Sr2YTcO6 (P21/c) by r²SCAN => calculated band gap 0.08 eV
trigonal Ni2Co (P-3m1, trigonal), (0001) facet, 6.0 Å thick layer by r2SCAN-L => calculated band gap 0.00 eV